Simulation summary

Sn3Sr [#166], Y_Sr (site 1 of 2), 1 in every 8 substituted
functional: DFT (PBEsol)
cell parameter a: 6.796 Å
c lattice constant: 33.02 Å
mean distance between the dopant and its 12 nearest neighbours: 3.381 Å
per-atom volume change ΔV/V0: -1.472 %

TiScSbO6 [#163], mobile electrons
functional: r²SCAN with spin–orbit coupling
highest power factor normalised by the relaxation time at 300 K: 17 ×10¹⁰ W/(m K² s)
highest power factor normalised by the relaxation time at 600 K: 34 ×10¹⁰ W/(m K² s)
highest power factor normalised by the relaxation time at 900 K: 35 ×10¹⁰ W/(m K² s)

C7H7N2NdO8 [#2]
functional: r²SCAN+rVV10
Nd 5d PDOS per atom integrated over occupied states: 1.1
Nd 5d-band center vs. VBM (occupied states): -3.34 eV
C 2p PDOS per atom integrated over occupied states: 2.3
C 2p-band center vs. VBM (occupied states): -5.56 eV
O 2p PDOS per atom integrated over occupied states: 4.7
O 2p-band center vs. VBM (occupied states): -3.09 eV

strontium titanate (SrTiO3) [#140], gallium hopping between interstitial positions, tetragonal, q = +3
functional: HSE06 hybrid DFT
migration energy (Em) for three-dimensional transport: 0.39 eV

TiMnBi2O6 [#146]
functional: r²SCAN+U
modulus of rigidity (G): 27 GPa
elastic modulus: 73 GPa

ZrCrCeO6 [#102]
functional: r²SCAN+U
effective density of states in the valence band at 300 K: 6.1e+20 cm⁻³
energy separation to the next valence band of the same spin: 0.00 eV
depth of the opposite-spin valence-band top below the VBM: 0.22 eV

Ba3InNb2O9 [P-3m1]
functional: r2SCAN meta-GGA
maximum spin moment within an atomic sphere: 0.23 Bohr magnetons

potassium metaborate (KBO2) [#167]
functional: r2SCAN meta-GGA
elastic constant C11: 83.0 GPa
elastic constant C12: 36.3 GPa
elastic constant C13: 25.5 GPa
elastic constant C33: 35.6 GPa
elastic constant C44: 11.2 GPa
elastic constant C14: -2.1 GPa

AlInHf4N2 [#187]
functional: r2SCAN meta-GGA
Hf 5d PDOS per atom integrated over occupied states: 2.8
centre of gravity of the occupied Hf 5d states with respect to the Fermi energy: -3.04 eV
In 5s PDOS per atom integrated over occupied states: 1.1
centre of gravity of the occupied In 5s states with respect to the Fermi energy: -6.00 eV
In 5p PDOS per atom integrated over occupied states: 2.2
centre of gravity of the occupied In 5p states with respect to the Fermi energy: -3.23 eV

non-crystalline Zr16.67Si16.67O66.67 (at.%), P_Si, site-averaged
functional: HSE06 hybrid DFT
remark: this method missed its lab check; a learned potential made the glass; only 1 of 6 sites gave a value
vertical transition level (0 → +1) relative to the valence band maximum: 1.64 eV
vertical trap depth below the conduction band edge for q = 0 → +1: 4.03 eV
vertical transition level (0 → -1) relative to the valence band maximum: 5.74 eV
vertical trap depth below the conduction band edge for q = 0 → -1: -0.06 eV

β-Al2TiO5 [Cmcm], Ti 2p core level, reference: titanium, in space group 194
functional: r2SCAN meta-GGA
core-level binding energy referenced to the VBM: 455.53 eV
core-electron binding energy shift (ΔCEBE): 1.73 eV
initial-state contribution to the binding energy shift: -0.40 eV
core-hole screening contribution to the binding energy shift: 2.13 eV

Zn6Fe [#225], ferromagnetic order
functional: MS-B86bl
near-Fermi-level density of states (DOS, window half-width ≈ 0.4 eV): 0.307 states/eV per atom
largest atomic spin magnetic moment: 1.798 Bohr magnetons

fluorite-type LaH2 [Fm-3m]
functional: r2SCAN meta-GGA
ρ: 5.15 g/cm3
energy relative to competing phases: -17 meV atom⁻¹
E_coh: 3.61 eV atom⁻¹
total DOS at the Fermi energy: 0.30 per eV per atom
observed: density 5120 kg/m³

RhYSr3O6 [#167], mobile electrons
functional: HSE06 with spin–orbit coupling
Seebeck coefficient at 900 K and a carrier concentration of 1e+18 cm⁻³: -852 μV K⁻¹
Seebeck coefficient at 900 K and a carrier concentration of 1e+19 cm⁻³: -653 μV K⁻¹
Seebeck coefficient at 900 K and a carrier concentration of 1e+20 cm⁻³: -455 μV K⁻¹
Seebeck coefficient at 900 K and a carrier concentration of 1e+21 cm⁻³: -257 μV K⁻¹

calcium peroxide (CaO2) [#33], (100) face, O termination above Ca
functional: r2SCAN meta-GGA
position of filled surface states above the valence band edge: 0.30 eV
energy of the lowest unoccupied surface state below the CBM: 0.85 eV
isotropic surface stress f (tensile positive): 0.5 N/m

PbSc3C [#221]
functional: r2SCAN meta-GGA
√⟨u²⟩ per Cartesian component for Sc at 0 K: 0.044 Å
√⟨u²⟩ per Cartesian component for Pb at 0 K: 0.032 Å
√⟨u²⟩ per Cartesian component for C at 0 K: 0.055 Å